Simulation summary

HSE06 with independent particles, at long wavelengths predicts that HfOS (P4/nmm) (wavelength: 193) has a HSE06 independent-particle refractive index in the long-wavelength limit of 2.72 and a HSE06 independent-particle birefringence in the long-wavelength limit of 0.062.